Simulation summary

Calculations on CaSe(100) covered by GaAs(110), fit 2 with r²SCAN+rVV10 yield a W_sep of 0.547 J/m2, a shortest distance across the interface of 2.69 Å and an interface dipole (ID) of 1.25 eV.

With r²SCAN+rVV10, we obtain for RuO2(100) covered by LiGa(110) a W_sep of 2.97 J/m2, a shortest distance across the interface of 1.75 Å and a ΔΦ (LiGa relative to RuO2) of -1.74 eV.

With r²SCAN+rVV10, we obtain for BaS(100) covered by YOF(0001) a W_sep of 0.37 J/m2, a shortest distance across the interface of 2.77 Å and an interface dipole (ID) of 0.30 eV.

With r²SCAN+rVV10, we obtain for P21/m Bi2In4S9(100) on I4/mmm Bi2O2Se(103) a W_sep of 0.420 J/m2, a shortest distance across the interface of 2.60 Å and an interface dipole (ID) of 1.36 eV.

With r²SCAN+rVV10, we obtain for SnO2(100) covered by CdF2(111) a W_sep of 1.51 J/m2, a shortest distance across the interface of 2.05 Å and an interface dipole (ID) of -1.26 eV.

With r²SCAN+rVV10, we obtain for Ag(001) in contact with Ta-terminated TaB2(0001) a W_sep of 3.21 J/m2, a work of adhesion Wad (at most 2γ_metal) of 2.59 J/m2, a contact angle θ of 0 deg and a film–substrate separation of 2.32 Å.

With r²SCAN+rVV10, we obtain for Fm-3m SrO(100) on F-43m AlAs(110), fit 2 a W_sep of 0.705 J/m2, a shortest distance across the interface of 1.76 Å and an interface dipole (ID) of -2.23 eV.

With r²SCAN+rVV10, we obtain for Ru(0001) in contact with MgCO3(10−14) (remark: this method failed a lab check: a work of adhesion's change between two substrates) a W_sep of 0.670 J/m2, a work of adhesion Wad (at most 2γ_metal) of 0.670 J/m2 and a contact angle θ of 142 deg.

Calculations on I-42m Zr3GeO8(101) on P-4m2 Ga2AsP(100) [zincblende (110)] with r²SCAN+rVV10 yield a W_sep of 1.07 J/m2, a shortest distance across the interface of 1.97 Å and an interface dipole (ID) of -1.34 eV.

Calculations on YB4(001) covered by bcc W(100) with r²SCAN+rVV10 yield a W_sep of 5.97 J/m2, a shortest distance across the interface of 2.17 Å and a ΔΦ (W relative to YB4) of -0.355 eV.

With r²SCAN+rVV10, we obtain for Sc2S3(001) covered by OsSb2(010) a W_sep of 0.47 J/m2, a shortest distance across the interface of 2.51 Å and an interface dipole (ID) of 0.19 eV.

With r²SCAN+rVV10, we obtain for Ni(111) in contact with corundum-structured Ga2O3(11−20) (remark: this method failed a lab check: a work of adhesion's change between two substrates) a W_sep of 1.55 J/m2, a work of adhesion Wad (at most 2γ_metal) of 1.55 J/m2 and a contact angle θ of 112 deg.

Calculations on Pnma Co2Si(100) on P6/mmm AlB2(0001) with r²SCAN+rVV10 yield a W_sep of 4.75 J/m2, a shortest distance across the interface of 2.24 Å and a ΔΦ (Co2Si relative to AlB2) of 0.184 eV.

With r²SCAN+rVV10, we obtain for MnF2(110) covered by Mg2Si(110) a W_sep of 0.94 J/m2, a shortest distance across the interface of 1.91 Å and an interface dipole (ID) of -0.66 eV.

Calculations on P2O5(100) covered by Ga2AsP(100) [zincblende (110)] with r²SCAN+rVV10 yield a W_sep of 0.20 J/m2, a shortest distance across the interface of 2.19 Å and an interface dipole (ID) of 0.35 eV.

Calculations on Hf(0001) in contact with quartz-structured SiO2(0001) with r²SCAN+rVV10 (remark: this method failed its lab check) yield a W_sep of 0.24 J/m2, a work of adhesion Wad (at most 2γ_metal) of 0.24 J/m2 and a contact angle θ of 153 deg.

Calculations on cubic LaAlO3(110) covered by NiSb(10-10) with r²SCAN+rVV10 (remark: this method failed a lab check: work of separation) yield a W_sep of 0.676 J/m2.

Calculations on Pnma GeS(100) on F-43m SiC(110) with r²SCAN+rVV10 yield a W_sep of 2.00 J/m2, a shortest distance across the interface of 2.01 Å and an interface dipole (ID) of -0.862 eV.

Calculations on Im-3m Cr(100) on Imma Zn2SnO4(010) [spinel (110)] with r²SCAN+rVV10 (remark: this method failed a lab check: work of separation) yield a W_sep of 3.19 J/m2.

Calculations on AuSn4(001) covered by hexagonal Co(0001) with r²SCAN+rVV10 yield a W_sep of 2.32 J/m2, a shortest distance across the interface of 2.57 Å and a ΔΦ (Co relative to AuSn4) of 0.62 eV.

With r²SCAN+rVV10, we obtain for AlGaAs2(100) [zincblende (110)] covered by AuSn4(110) (remark: this method failed a lab check: work of separation) a W_sep of 0.90 J/m2.

Calculations on Ba2PCl(0001) covered by ZrB12(111) with r²SCAN+rVV10 (remark: this method failed a lab check: work of separation) yield a W_sep of 0.639 J/m2.

Calculations on La2Si2O7(011) covered by CaZrO3(100) with r²SCAN+rVV10 yield a W_sep of 1.23 J/m2, a shortest distance across the interface of 2.09 Å and an interface dipole (ID) of 2.18 eV.

With r²SCAN+rVV10, we obtain for XeIF7(001) covered by HoS(100) (remark: this method failed a lab check: work of separation) a W_sep of 5.55 J/m2.

With r²SCAN+rVV10, we obtain for Ag2ZnSnS4(001) covered by NbAu2(11-20) (remark: this method failed a lab check: work of separation) a W_sep of 1.62 J/m2.

Calculations on ScRh3(111) covered by TaSb2(10-1) with r²SCAN+rVV10 yield a W_sep of 2.44 J/m2, a shortest distance across the interface of 2.49 Å and a ΔΦ (TaSb2 relative to ScRh3) of 0.544 eV.

With r²SCAN+rVV10, we obtain for BaS(100) covered by NaF(100) a W_sep of 0.337 J/m2, a shortest distance across the interface of 2.84 Å and an interface dipole (ID) of -0.686 eV.

Calculations on BL Pb2Bi2S5 with r²SCAN+rVV10 (remark: this method failed a lab check: work of separation) yield a work of separation W_sep of 0.283 J/m2.

Calculations on R-3c Al2O3(0001) on P-3m1 Ge2Sb2Te5(0001) with r²SCAN+rVV10 yield a W_sep of 0.380 J/m2, a shortest distance across the interface of 2.98 Å and an interface dipole (ID) of 0.774 eV.

Calculations on AlAs(100) covered by PtGe(001) with r²SCAN+rVV10 (remark: this method failed a lab check: work of separation) yield a W_sep of 1.75 J/m2.

Calculations on cubic ZrO2(110) covered by La2SiO5(10-1) with r²SCAN+rVV10 yield a W_sep of 1.49 J/m2, a shortest distance across the interface of 2.02 Å and an interface dipole (ID) of 0.310 eV.

With r²SCAN+rVV10, we obtain for WSe2(0001) covered by BiO2(100) a W_sep of 0.261 J/m2, a shortest distance across the interface of 3.42 Å and an interface dipole (ID) of 0.0400 eV.